Within DD-r2SCANH with spin-orbit coupling, VO(AsO4) (Pnma) is found to have a calculated band gap of 4.52 eV.
Within r2SCAN, tetragonal MgPd5In4 (#123) is found to have an absorption of a small sphere in water (400 to 700 nm) of 33 μm²/μm³ and an absorption of a small sphere in water (700 to 1350 nm) of 2.0 μm²/μm³.
Within r2SCAN, trigonal Mg6Ag10Ga (#162) is found to have a resistivity times mean free path along worst axis of 12.2 ×10⁻¹⁶ Ω m².
CuZnW2O8 (P1) (at 600 K) was studied in r2SCAN, where its lattice thermal conductivity (a) equals 2.2 W/(m K), its lattice thermal conductivity (b) equals 3.2 W/(m K) and its lattice thermal conductivity (c) equals 1.7 W/(m K).
cubic Zr3WN4 (#221) was studied in r2SCAN, where its shear modulus equals 137 GPa and its Young's modulus equals 354 GPa.
Within SevenNet-l3i5 (machine-learned potential), rhombohedral YAgO2 (#166) (remark: without LO-TO splitting) is found to have a highest zone-center phonon of 569 cm⁻¹.
Within r2SCAN+rVV10, triclinic C18H12N2O4Zn (#2) is found to have a hole mass (along b) of 4.7 m_e.
Within r2SCAN, tetragonal AgSn2 (#140) is found to have a colour CIELAB (L*) of 90, a colour CIELAB (a*) of 0.00, a colour CIELAB (b*) of 1 and a colour CIELAB (C*) of 1.
triclinic C15H9BF2O3 (#2) was studied in r2SCAN+rVV10, where its electron density of states mass equals 8.3 m_e, its effective density of conduction states at 300 K equals 6e+20 per cm³, its distance to the next conduction band equals 0.18 eV, its hole mass equals 12 m_e, its hole density of states mass equals 9.1 m_e and its effective density of valence states at 300 K equals 6.9e+20 per cm³.
Strontium replacing silver (SrAg) in tetragonal La2Ag2O2TeSe (#99) (at the allowed chemical potentials that minimize its formation energy) was studied in r2SCAN with HSE06 band edges (remark: further charges may be stable), where its formation energy with Fermi level at valence band top (charge +1) equals 1.57 eV and its formation energy with Fermi level at valence band top (charge -1) equals 5.21 eV.
Within r2SCAN, the interface between YCu2 and Si(001) is found to have an interface energy of -0.59 J/m².
Within r2SCAN, orthorhombic Mg2ZrZn4 (#71) is found to have a states at the Fermi level per eV per atom of its element (Zr 4d) of 1.33 and a states at the Fermi level per eV per atom of its element (Zn 3d) of 0.009.
Within r2SCAN+rVV10, tetragonal Ba2SnO4(001) on a rhombohedral CaPdF6(11-20) substrate is found to have a work of separation of 0.737 J/m², a shortest distance across of 2.54 Å and an interface dipole of -3.17 eV.
monoclinic SrVHTeO6 (#14) was studied in r2SCAN, where its energy above hull equals 0.0 meV/atom, its cohesive energy equals 4.97 eV/atom, its density equals 4.25 g/cm³ and its formation energy with spin-orbit coupling equals -2.150 eV/atom.
rhombohedral RbTbS2 (#166) (calculated at 600 K) was studied in r2SCAN+rVV10, where its median free path (heat carriers) equals 12 nm, its median speed (heat carriers) equals 2.1 km/s and its median lifetime (heat carriers) equals 5.8 ps.
Within r2SCAN, orthorhombic La4Pd3Ge (#25) is found to have a resistivity times mean free path along worst axis of 66.5 ×10⁻¹⁶ Ω m².
tetragonal CsAuI3 perovskite (#139) was studied in r2SCAN and r2SCAN+rVV10, where its static dielectric constant equals 16.0.
monoclinic GaAlS3 (#9) (calculated at 300 K) was studied in r2SCAN, where its median free path (heat carriers) equals 96 nm, its median speed (heat carriers) equals 2.7 km/s and its median lifetime (heat carriers) equals 30 ps.
Within r2SCAN, cubic gadolinium monophosphide (#225) (remark: without LO-TO splitting) is found to have a highest zone-center phonon of 211 cm⁻¹.
Within r2SCAN+rVV10, orthorhombic AgZnInSe3 (#20) is found to have a volume of 25.8 Å³ per atom.
Within r2SCAN shifted to the HSE06 gap, orthorhombic bismuth orthoarsenate (#63) is found to have an onset of direct absorption at 1 per μm of 5.00 eV, a calculated onset above band gap of 0.22 eV, an onset of direct absorption at 10 per μm of 5.13 eV, a direct absorption at 589 nm of 0.00 per μm and an efficiency of an ideal solar cell 0.5 μm thick by direct absorption of 0.0 %.
Within r2SCAN with HSE06 band edges, the tantalum self-interstitial (Ta(i)) in T-yttrium orthotantalate (#88) (remark: further charges may be stable) is found to have a zero phonon line (hole capture at charge +3) of 3.07 eV, a relaxation energy (hole capture at charge +3) of 1.06 eV, a mean phonon energy (hole capture at charge +3) of 68 meV, a lower bound on the Huang Rhys factor (hole capture at charge +3) of 15.6, a classical barrier to nonradiative capture (hole capture at charge +3) of 0.95 eV and an emission peak if radiative (hole capture at charge +3) of 2.01 eV.
monoclinic C8H10K4O13 (#5) was studied in r2SCAN+rVV10, where its elastic constant (C44) equals 10.0 GPa, its elastic constant (C55) equals 11.4 GPa, its elastic constant (C66) equals 4.9 GPa, its elastic constant (C15) equals -7.7 GPa, its elastic constant (C25) equals 0.2 GPa and its elastic constant (C35) equals -2.8 GPa.
monoclinic InV2O6 (#5) was studied in r2SCAN+U, where its electron effective mass equals 1.90 electron masses.